Formula & Space group & Functional & Remark & Result \\
\hline
VNb$_3$C$_3$ & R3m, No. 160 & MACE-MPA-0 (machine-learned potential) & - & cell volume (hexagonal axes, 21 atoms) 250.4 Å³; volume per atom 11.93 Å³ \\
B11 AgZr & P4/nmm, No. 129 & PBEsol & - & cell volume (Z = 2) 77.26 Å³; volume per atom 19.32 Å³ \\
LiAu$_3$La$_4$ & P4/mmm, No. 123 & PBEsol & - & cell volume (8 atoms) 211.5 Å³; volume per atom 26.44 Å³ \\
Ta$_2$Si & Pnma, No. 62 & r2SCAN & - & cell volume 194.8 Å³; number of atoms in the cell 12 \\
Ni$_3$RuCoSi$_{10}$ & Imm2, No. 44 & GFN1-xTB (tight binding) & - & cell volume 445.4 Å³; number of formula units Z 2 \\
MoNb$_2$WTa$_2$C$_3$N$_3$ & Cm, No. 8 & rev-vdW-DF2 & - & cell volume 253.0 Å³; number of formula units Z 2 \\
Bi2S3 & R-3c & SevenNet-0 (machine-learned potential) & - & cell volume (hexagonal axes) 843.0 Å³; number of atoms in the cell 30 \\
DyRh₂PtB & P4/mmm & PET-OMat-S (machine-learned potential) & - & cell volume 75.64 Å³; number of formula units Z 1 \\
NbMo4Co & F-43m & PBEsol & not the ground state & cell volume 381.0 Å³; number of formula units Z 4 \\
MnCoLaSrO$_6$ & Cm, No. 8 & r2SCAN+U & - & cell volume (Z = 2) 229.2 Å³; volume per atom 11.46 Å³ \\
GaZr$_2$B & R-3m, No. 166 & PET-OMAD-S (machine-learned potential) & - & cell volume (hexagonal axes) 208.4 Å³; number of atoms in the cell 12 \\
La3Pd4Ag4 & Immm & PBEsol & - & cell volume (22 atoms) 466.8 Å³ \\
TiBi$_2$O$_5$ & Cmc2$_1$, No. 36 & r2SCAN & - & cell volume (32 atoms) 496.6 Å³ \\
Nb$_7$BaO$_9$ & P4/mmm, No. 123 & r2SCAN & - & cell volume (17 atoms) 219.6 Å³; volume per atom 12.92 Å³ \\
Hg$_2$PbF$_6$ & P-3m1, No. 164 & r2SCAN & - & cell volume (9 atoms) 136.7 Å³ \\
InScMgI$_6$ & P312, No. 149 & r2SCAN+rVV10 & - & cell volume 352.8 Å³; number of formula units Z 1 \\